| compound | space group | method | result |
|---|---|---|---|
| tetragonal Tl₂MnSnSe₄ | I-42m | r2SCAN+rVV10 | electron density of states mass 0.42 m_e; effective density of conduction states at 300 K 6.8e+18 per cm³; distance to the next conduction band of its spin 0.83 eV; hole mass 0.61 m_e; hole density of states mass 0.77 m_e; effective density of valence states at 300 K 1.7e+19 per cm³ |
| orthorhombic FeScO₃ | Pnma | r2SCAN+U | electron density of states mass 3.0 m_e; effective density of conduction states at 300 K 1.3e+20 per cm³; distance to the next conduction band of its spin 0.05 eV; hole mass 1.7 m_e; hole density of states mass 4.4 m_e; effective density of valence states at 300 K 2.3e+20 per cm³ |
| monoclinic La₂BiH₃ | C2/m | r2SCAN meta-GGA | electron density of states mass 1.0 m_e; effective density of conduction states at 300 K 2.7e+19 per cm³; distance to the next conduction band 0.48 eV; hole mass 0.58 m_e; hole density of states mass 0.92 m_e; effective density of valence states at 300 K 2.2e+19 per cm³ |
| Na2CdGeSe4 | C2 | r2SCAN+rVV10 | electron density of states mass 0.25 m_e; effective density of conduction states at 300 K 3.2e+18 per cm³; distance to the next conduction band 1.26 eV; hole mass 1.5 m_e; hole density of states mass 1.7 m_e; effective density of valence states at 300 K 5.4e+19 per cm³ |